r2SCAN+rVV10 with HSE06 band edges gives F-43m ErNiSb(110) on Pnma LaYO3(001) (remark: 4f levels left out) a valence offset (film less substrate) of 4.21 eV and a conduction offset (film less substrate) of -1.75 eV.

r²SCAN gives Hg1 La1 Si1 in Cmcm a field gradient Vzz (La) of 1.98 ×10²¹ V/m², a quadrupole coupling size (La) of 9.86 MHz, a highest NQR line (La) of 2.07 MHz and a field gradient Vzz (Si) of -2.97 ×10²¹ V/m².

GGA-PBEsol gives NiSiO3 in R3c a lowest optical phonon at the zone centre (negative if imaginary) of 226.3 cm⁻¹.

r²SCAN predicts that Ag1 Cu4 Er1 in F-43m (remark: without LO-TO splitting) has a highest zone-center phonon frequency of 288 cm⁻¹.